Calculated properties

According to r²SCAN+rVV10, K2NaTlBr4 (P2/m) has a Vzz(Na) of 0.115 ×10²¹ V/m², a Na-site field-gradient asymmetry parameter of 0.02, a Na quadrupolar coupling constant CQ (absolute value) of 0.289 MHz, a Na NQR frequency ν_NQR (highest line) of 0.144 MHz, a Vzz(Tl) of -2.81 ×10²¹ V/m² and a Tl-site field-gradient asymmetry parameter of 0.46.

At the Boltzmann equation in PET-MAD, on a structure that the potential relaxed and DFT didn't level, trigonal Cs1 Hf3 Ni3 Sc1 Te8 (P3m1) (temperature: 300) shows a mean lattice thermal conductivity κL at 300 K (BTE, machine learning potential) of 0.82 W/mK, a κL along the highest-κL direction (BTE, MLIP, 300 K) of 1.18 W/mK, a MLIP-BTE phonon thermal conductivity at 300 K, minimised over all directions of 0.10 W/mK, a MLIP-based Boltzmann-transport lattice thermal conductivity anisotropy (highest/lowest direction) at 300 K of 11.61, an isotopically pure mean κL at 300 K (MLIP, BTE) of 0.82 W/mK and a MLIP-predicted mean relative line width of the phonon modes at 300 K from the Peierls-Boltzmann equation of 2.63 %.

According to DFT-r2SCAN, B2 ScPd has a density ρ of 7.03 g/cc, an E_hull (compound itself excluded from the hull) of -66 meV per atom, an E_coh of 4.97 eV/atom and a DOS at EF of 0.60 per eV per atom.

According to DFT-r2SCAN, tetragonal AgCNH2S2 (I-42d) (remark: signs depend on the cell's orientation) has an electronic term of the EO tensor element r41 of 1.86 pm/V and an electronic term of the EO tensor element r63 of 1.66 pm/V.

According to DFT-HSE06, rhombohedral As2 Cu3 K3 (R-3m) (temperature: 300) has a lattice contribution to the thermal conductivity at 300 K, maximum over all directions (Boltzmann transport, HSE06) of 0.86 W/mK, an average isotopically pure lattice thermal conductivity at 300 K (BTE, HSE06) of 0.82 W/mK, a four-phonon scattering rate normalized to the total rate for heat-carrying phonons at 300 K (BTE at the HSE06 level) of 19.8 %, a phonon mean free path at 50% cumulative lattice thermal conductivity at 300 K (BTE, HSE06) of 10.1 nm, a 300 K lattice thermal conductivity (LTC) along a from the Peierls–Boltzmann equation using HSE06 of 0.86 W/mK and a lattice thermal conductivity along the b axis at 300 K from the Boltzmann transport equation with HSE06 of 0.86 W/mK.

At the r²SCAN + SOC level, holes in RbZnBP2O8 (P-1) (remark: The holes are so heavy that they may hop rather than move in bands, which the calculation assumes) shows a Seebeck coefficient at 900 K and a carrier concentration of 1e+18 cm⁻³ of 880 μV K⁻¹, a Seebeck coefficient at 900 K and a carrier concentration of 1e+19 cm⁻³ of 681 μV K⁻¹, a Seebeck coefficient at 900 K and a carrier concentration of 1e+20 cm⁻³ of 483 μV K⁻¹ and a Seebeck coefficient at 900 K and a carrier concentration of 1e+21 cm⁻³ of 285 μV K⁻¹.

According to DFT-r2SCAN, Y2Ir2Ge (C2/c) has a shear modulus G of 42 GPa and a modulus of elasticity of 113 GPa.

According to DFT-r2SCAN, hexagonal Al3 Ir1 (P6_3/mmc) has an atomic volume of 15.3 Å^3/atom.